{"formula": "monoclinic La₂TeO₅", "sg": "P2₁/c, #14", "xc": "r2SCAN meta-GGA", "elastic modulus c11 [GPa]": 146, "elastic modulus c12 [GPa]": 80.1, "elastic modulus c13 [GPa]": 68.4, "elastic modulus c22 [GPa]": 159, "elastic modulus c23 [GPa]": 68.1, "elastic modulus c33 [GPa]": 167}
{"formula": "tetragonal ThRu₂GeSi", "sg": "I4mm, #107", "xc": "r2SCAN meta-GGA", "DOS at the Fermi level [per eV per atom]": 0.45}
{"formula": "monoclinic Cs₃WCl₂F₆", "sg": "C2/m, #12", "xc": "r2SCAN+U", "mean Cs Bader volume [Å^3]": 38.8, "mean W Bader volume [Å^3]": 9.8, "mean Cl Bader volume [Å^3]": 39.2, "mean F Bader volume [Å^3]": 17.6}
{"formula": "Cs2CaH4", "sg": "I4/mmm", "case": "at 300 K", "xc": "r2SCAN meta-GGA", "lattice thermal conductivity κ_L in the a direction [W m⁻¹ K⁻¹]": 4.5, "b-direction phonon thermal conductivity k_ph [W m⁻¹ K⁻¹]": 4.5, "lattice thermal conductivity along the c axis [W m⁻¹ K⁻¹]": 1.9}